Computed values

| crystal | space group | theory | result |
|---|---|---|---|
| hexagonal In3Ir2La3 | P-62m | DFT-r2SCAN | electric field gradient (EFG) Vzz at lanthanum nuclei -7.81 ×10²¹ V/m²; quadrupole asymmetry parameter for lanthanum 0.70; absolute value of eQV_zz/h at the lanthanum nucleus 38.9 MHz; maximum lanthanum nuclear quadrupole resonance (NQR) frequency 7.89 MHz; electric field gradient (EFG) Vzz at indium nuclei -7.37 ×10²¹ V/m²; quadrupole asymmetry parameter for indium 0.44 |
| monoclinic RuCoSe4 | P21/c | DFT-r2SCAN | electric field gradient (EFG) Vzz at cobalt nuclei -2.97 ×10²¹ V/m²; quadrupole asymmetry parameter for cobalt 0.20; absolute value of eQV_zz/h at the cobalt nucleus 30.2 MHz; maximum cobalt nuclear quadrupole resonance (NQR) frequency 6.44 MHz; electric field gradient (EFG) Vzz at ruthenium nuclei -4.07 ×10²¹ V/m²; quadrupole asymmetry parameter for ruthenium 0.57 |
| orthorhombic EuBaLiO3 | Cmcm | DFT-r2SCAN | electric field gradient (EFG) Vzz at lithium nuclei -0.087 ×10²¹ V/m²; quadrupole asymmetry parameter for lithium 0.35; absolute value of eQV_zz/h at the lithium nucleus 0.084 MHz; maximum lithium nuclear quadrupole resonance (NQR) frequency 0.043 MHz; electric field gradient (EFG) Vzz at barium nuclei -4.33 ×10²¹ V/m²; quadrupole asymmetry parameter for barium 0.09 |
| orthorhombic C4H6BF4LiO2 | P212121 | r2SCAN+rVV10 | electric field gradient (EFG) Vzz at lithium nuclei -0.113 ×10²¹ V/m²; quadrupole asymmetry parameter for lithium 0.37; absolute value of eQV_zz/h at the lithium nucleus 0.110 MHz; maximum lithium nuclear quadrupole resonance (NQR) frequency 0.056 MHz; electric field gradient (EFG) Vzz at boron nuclei -0.43 ×10²¹ V/m²; quadrupole asymmetry parameter for boron 0.11 |